According to r2SCAN meta-GGA, NaYNiH6 in F-43m has a sodium electric field gradient (V_zz) of 0.10 ×10²¹ V/m², an electric field gradient asymmetry η at the sodium nucleus of 0.00, a Na quadrupolar coupling constant C_Q (absolute value) of 0.249 MHz, a highest zero-field quadrupole resonance frequency of the Na nuclei of 0.125 MHz, an yttrium electric field gradient (V_zz) of 0.59 ×10²¹ V/m² and an electric field gradient asymmetry η at the yttrium nucleus of 0.00.

At the r²SCAN with spin–orbit coupling level, electrons in the conduction band of orthorhombic MgGeN2 shows a thermoelectric power at room temperature and a carrier density of 1e+18 cm⁻³ of -322 μV K⁻¹, a thermoelectric power at room temperature and a carrier density of 1e+19 cm⁻³ of -142 μV K⁻¹ and a thermoelectric power at room temperature and a carrier density of 1e+20 cm⁻³ of -38 μV K⁻¹.

At the r²SCAN+rVV10 level, Cs3TlSe3 in C2/m shows an effective mass of electrons of 0.39 m₀.

According to HISS, V3Cu2 in I4/mmm has a mean atomic volume of 12 Å^3/atom.